When CeSn in I41/amd is calculated with WC, the theoretical band gap is 0.00 eV. We ran r2SCAN on TiRuRhPt in Pmmm and found that its nearest neighbours (Rh–Pt) is 2.70 Å and its nearest neighbours (Ti–Ru) is 2.70 Å. We ran r2SCAN on the 99Ru Mössbauer spectrum of Ta4Ru5Zn in P4/mmm and found that its mean isomer shift against Ru metal is -0.11 mm/s. When KCaUCl6 in P-31c is calculated with r2SCAN+U, the theoretical least direct gap is 2.54 eV and the theoretical band gap with spin-orbit coupling is 2.31 eV. We ran r2SCAN on VCo2Ni5 in Fmm2 and found that its magnetisation is 0.66 T and its spin polarisation at Fermi level is -71 %. We ran r2SCAN on PdCrTiO6 in P42nm (at 300 K) and found that its frequency below which heat is carried in 100 nm grains (50%) is 118 cm-1 and its frequency below which heat is carried in 100 nm grains (90%) is 284 cm-1. When the Hg0.0625Zn0.6875Cd0.25Se–Zn0.125Mg0.875S0.25Se0.75 heterointerface, strained to Hg0.4375Cd0.5625S (001) is calculated with HSE06 + spin-orbit coupling, the electron barrier from the first layer into the second is 0.782 eV, the hole barrier from the first layer into the second is 0.898 eV, the theoretical first layer's gap is 1.699 eV and the theoretical second layer's gap is 3.378 eV. We ran r2SCAN+U on Mn2P5O16 in P2/c and found that its energy above hull is 14 meV/atom and its density is 2.82 g/cm³. When BaMgPdGa in R3m is calculated with r2SCAN, the field gradient Vzz (Ga) is 9.54 ×10²¹ V/m², the field gradient's asymmetry (Ga) is 0.00, the quadrupole coupling size (Ga) is 39.4 MHz and the highest NQR line (Ga) is 19.7 MHz. We ran r2SCAN on the (101) surface of Zr2Pt2GaBi in I-42d (ending in Pt over ZrBi and, on the other side, ending in ZrBi over Pt) and found that its mean surface energy is 1.61 J/m², its filled surface states above valence top is 0.27 eV, its empty surface states below conduction bottom is 0.54 eV and its mean tensile surface stress averaged over directions is 1.9 N/m. When AgAlGe2O6 in C2/c is calculated with r2SCAN, the bulk over shear modulus is 2.38, the longitudinal sound speed is 4.41 km/s, the transverse sound speed is 2.29 km/s, the mean sound speed is 2.56 km/s, the Debye temperature is 318 K and the minimum lattice thermal conductivity is 0.87 W/(m K). When MnGeS4 in C2/m is calculated with r2SCAN+rVV10, the electron mass (along c) is 0.47 m_e, the electron mass (along b) is 0.64 m_e and the electron mass (normal to the bc plane) is 6.1 m_e. We ran r2SCAN+U on alpha-SrCr2O4 and found that its largest spin moment within a sphere is 2.41 μB, its mean spin splitting in the top 1 eV of filled states is 0.010 eV and its mean spin splitting in the bottom 1 eV of empty states is 0.012 eV. We ran HSE06 on Sr2Bi2S5 in C2/m and found that its theoretical band gap is 2.11 eV. We ran r2SCAN+rVV10 on Ca3LaTe4 in I4/mmm and found that its states at the Fermi level per eV per atom of its element (Ca 3d) is 0.28, its states at the Fermi level per eV per atom of its element (La 5d) is 1.04, its states at the Fermi level per eV per atom of its element (La 4f) is 0.13, its states at the Fermi level per eV per atom of its element (Te 5s) is 0.001 and its states at the Fermi level per eV per atom of its element (Te 5p) is 0.033. We ran r2SCAN on Tl on In's site in amorphous InGaZnO4 (mean over sites, Fermi level at the valence band's top, against hcp Tl and tetragonal In) (remark: the same calculation in HSE06 failed its lab check; a learned potential made the glass) and found that its formation energy (charge +1) is 2.74 eV, its formation energy (charge 0) is 2.67 eV, its formation energy (charge -1) is 4.67 eV and its formation energy (charge -2) is 6.34 eV. When Bi2ScInO6 in R3 is calculated with r2SCAN, the rms displacement at 298 K (Bi, c) is 0.083 Å, the rms displacement at 298 K (Bi, perpendicular to c) is 0.089 Å, the rms displacement at 298 K (Sc, c) is 0.080 Å, the rms displacement at 298 K (Sc, perpendicular to c) is 0.074 Å, the rms displacement at 298 K (In, c) is 0.079 Å and the rms displacement at 298 K (In, perpendicular to c) is 0.072 Å. When C4H5F3O3 in P-1 is calculated with TPSSh, the theoretical band gap is 6.27 eV. We ran r2SCAN+rVV10 with HSE06 band edges on fluorine at the selenium position (F_Se) in gamma-indium monoselenide (3a (0, 0, 0.28), allowed μ_i giving the lowest defect ΔH_f) (remark: further charges may be stable) and found that its formation energy with Fermi level at valence band top (charge +1) is 0.51 eV, its formation energy with Fermi level at valence band top (charge 0) is 1.38 eV and its formation energy with Fermi level at valence band top (charge -1) is 2.16 eV. When Ca2YMgO in P4/mmm is calculated with r2SCAN, the reflectance (450 nm) is 50 %, the reflectance (550 nm) is 48 %, the reflectance (633 nm) is 46 % and the reflectance (650 nm) is 45 %. When fassinaite (Pb2(CO3)(S2O3)) is calculated with r2SCAN + spin-orbit coupling, the valence spin splitting is 0.00 meV, the valence spin splitting coefficient α is 0.00 eV Å, the conduction spin splitting is 0.00 meV and the conduction spin splitting coefficient α is 0.00 eV Å. We ran r2SCAN+U on BaMnSi3O9 in P-6c2 and found that its largest spin moment within a sphere is 2.58 μB and its best other order less best altermagnet is -0.6 meV per magnetic atom. We ran HSE06 + spin-orbit coupling on holes in anti-Ruddlesden-Popper Sr4Sb2O in I4/mmm and found that its highest power factor over relaxation time (300 K) is 5.8 ×10¹⁰ W/(m K² s), its highest power factor over relaxation time (600 K) is 14 ×10¹⁰ W/(m K² s) and its highest power factor over relaxation time (900 K) is 22 ×10¹⁰ W/(m K² s). We ran r2SCAN+rVV10 with HSE06 band edges on cubic MgPd (100)/tetragonal Sr4As2O (001) (remark: this method failed a lab check: a barrier's change between two metals on one substrate) and found that its electron barrier is 0.382 eV and its hole barrier is 1.37 eV.